Simulation summary

[DFT-r2SCAN] As impurity on a mixed (Ge,Si) site at the interface between NiSi0.5Ge0.5(010) and Si0.5Ge0.5(001), 0.81×10¹⁴ atoms/cm² (remark: a nearly equal site gives another shift; an idealized interface; this method failed its lab check): shift of the electron barrier (doped less clean) = -0.08 eV
[DFT-HSE06] As in place of Ge at the interface of NiGe(010) on Ge(001), 1.55×10¹⁴ per cm² (remark: a coarse k-mesh; an idealized interface; the same calculation in r2SCAN failed its lab check): shift of the electron barrier (doped less clean) = -0.05 eV
[DFT-r2SCAN] In in place of Si at the interface of NiSi(100) on Si(111), 1.3×10¹⁴ per cm² (remark: an idealized interface; this method failed its lab check): shift of the electron barrier (doped less clean) = 0.04 eV
[DFT-r2SCAN] P in place of As at the interface of TiN(001) on In0.5Ga0.5As(001), 1.44×10¹⁴ per cm² (remark: the Fermi level reaches a band edge; an idealized interface; this method failed its lab check on Si and Ge): shift of the electron barrier (doped less clean) = 0.01 eV
[DFT-HSE06] Cl as an interstitial at the interface of ScSi(010) on Si(001), 1.69×10¹⁴ per cm² (remark: another sort of site lies lower; the Fermi level reaches a band edge; a lone dopant may differ; an idealized interface; the same calculation in r2SCAN failed its lab check): shift of the electron barrier (doped less clean) = 0.01 eV